First-principles data

Mg₃AgGa₁₂ in #123 | r²SCAN | plasma frequency: 8.53 eV | rms Fermi velocity ⟨v_F²⟩^(1/2): 12.6 ×10⁵ m/s | ρ0λ product: 8.95 ×10⁻¹⁶ Ω m² | smallest principal plasma frequency: 8.02 eV | maximum Drude plasma frequency: 8.78 eV | ρ × λ (best axis): 8.47 ×10⁻¹⁶ Ω m²
Na₂S₅ (110)/InGaO₃ (0001) interface | r2SCAN+rVV10 with HSE06 band edges | ΔEv (Na₂S₅ relative to InGaO₃): 2.64 eV | ΔEc (Na₂S₅ relative to InGaO₃): 2.13 eV
CH₄N₃Rb in #62, electrons as charge carriers | HSE06+SOC | Seebeck coefficient (1e+18 cm⁻³ doping, 600 K): -735 μV K⁻¹ | Seebeck coefficient (1e+19 cm⁻³ doping, 600 K): -537 μV K⁻¹ | Seebeck coefficient (1e+20 cm⁻³ doping, 600 K): -338 μV K⁻¹ | Seebeck coefficient (1e+21 cm⁻³ doping, 600 K): -143 μV K⁻¹
IrPSe in #61 | r²SCAN | hole effective mass along c: 0.54 m_0 | hole mass along the b-axis: 0.64 m_0 | hole effective mass along the a axis: 0.81 m_0
NaMgIrH₄ in #11 | r²SCAN | E_f: -0.44 eV per atom
ScNiGe in #189 | SevenNet-0 (machine-learned potential) | wavenumber of the lowest-lying optical phonon at the Brillouin zone centre (negative if imaginary): 91.59 cm-1
CuPdBr₄ in #12 | r2SCAN+rVV10 | valence-band hole effective mass at an angle of 4° to c: 0.82 m_0 | m* of holes at 4° from the normal to (100): 3.2 m_0 | hole mass along the b-axis: 3.8 m_0
Ti₂Si₃ in #69 | r²SCAN | bare Drude plasma energy: 2.46 eV | minimum unscreened plasma energy over polarizations: 2.24 eV | lowest plasmon energy: 19.42 eV | percentage of solar radiation absorbed by an opaque slab: 46 % | light transmittance τv of a 10 nm layer: 25 % | width of the hyperbolic frequency range: 0.00 eV
Tl₂CrZr₂Se₆ in #12 | r2SCAN+rVV10 | cell volume per atom: 26.8 A^3/atom
CuCrTiS₄ in #46 | r²SCAN | compression modulus: 97 GPa
SiBr₄ in #121, under 4 GPa pressure | LDA (remark: without LO-TO splitting) | highest phonon wavenumber at q = 0 (without LO–TO splitting): 483 cm-1
C₂H₁₀CeCl₃O₃ in #2 | r2SCAN+rVV10 | elastic constant C24: -3.6 GPa | elastic constant C25: -0.1 GPa | elastic constant C26: -1.3 GPa | elastic constant C34: 3.3 GPa | elastic constant C35: 5.2 GPa | elastic constant C36: -0.6 GPa
K₂AgIrH₆ in #164 | HSE06 | wavenumber of the lowest-lying optical phonon at the Brillouin zone centre (negative if imaginary): 16.84 cm-1
Ni₉AlGe₂ in #123, neutral Al-on-Ge antisite defect (Al_Ge), 48 atoms/cell | r2SCAN+rVV10 | electronic density of states near the Fermi level (within about 0.4 eV): 0.595 states/eV per atom | electron spin polarization in an energy window around EF: -36.79 % | net magnetic moment of the simulation cell (spin only): 6.711 μB | maximum atom-resolved spin moment: 0.343 μB
RbK₂TaSe₄ in #121 | r²SCAN | mean high-frequency relative permittivity: 3.473 | orientationally averaged refractive index in the long-wavelength limit: 1.864 | birefringence Δn (ne − no): -0.023
Na₃Nb₂BiO₉ in #164 | HSE06+BSE | Eb^exc of the direct-exciton ground state: 0.460 eV | refractive index at 589 nm including excitonic effects: 2.339